C<sub>12</sub>H<sub>16</sub>CdN<sub>2</sub>O<sub>8</sub> in C2/m, No. 12; r2SCAN+rVV10; unit-cell volume: 726.2 Å³; number of formula units Z: 2
PdCo<sub>2</sub>FeN in P4/mmm, No. 123; r²SCAN; unit-cell volume: 55.20 Å³; number of formula units Z: 1; volume per atom: 11.04 Å³
CaEuPBr in P2/m; MACE-MPA-0 (machine-learned potential); unit-cell volume (Z = 2): 231.2 Å³
GaPd in Pnma, No. 62; PET-OMat-S (machine-learned potential); unit-cell volume (Z = 4): 126.0 Å³; volume per atom: 15.75 Å³
ZnPbTe<sub>2</sub> in R-3m, No. 166; LDA; unit-cell volume (hexagonal axes, 12 atoms): 322.1 Å³; volume per atom: 26.84 Å³
AgCd in I4<sub>1</sub>/amd, No. 141; MS1; unit-cell volume (Z = 4): 148.1 Å³
SnGe<sub>4</sub>Te<sub>5</sub> in P1, No. 1; r2SCAN+rVV10; unit-cell volume: 282.9 Å³; number of formula units Z: 1
Ta<sub>5</sub>Ti<sub>3</sub>C<sub>4</sub> in P2<sub>1</sub>, No. 4; r²SCAN; unit-cell volume: 324.5 Å³; number of atoms in the cell: 24; volume per atom: 13.52 Å³
La4AuO7 in C2/m; r²SCAN; unit-cell volume (Z = 2): 381.4 Å³
VCu<sub>2</sub>O<sub>5</sub> in P-1, No. 2; r²SCAN; unit-cell volume: 347.5 Å³; number of atoms in the cell: 32
Al<sub>2</sub>PdBaO<sub>5</sub> in Cmcm, No. 63; HSE06; unit-cell volume (36 atoms): 515.5 Å³
U2CoC2 in I4/mmm; HSE06; unit-cell volume (Z = 2): 133.2 Å³; volume per atom: 13.32 Å³
AlIn<sub>3</sub>N<sub>3</sub>As in Pm, No. 6; GGA-PBEsol; unit-cell volume (Z = 1): 138.0 Å³
Ag<sub>3</sub>CrTe<sub>4</sub> in P-43m, No. 215; PET-OMat-S (machine-learned potential); unit-cell volume: 280.8 Å³; number of formula units Z: 1
GeZnSSe in Pmm2, No. 25; GGA-PBE; unit-cell volume (Z = 1): 84.88 Å³; volume per atom: 21.22 Å³
Ga<sub>2</sub>InAlO<sub>6</sub> in R3, No. 146; GGA-PBEsol; unit-cell volume (hexagonal axes): 303.5 Å³; number of formula units Z: 3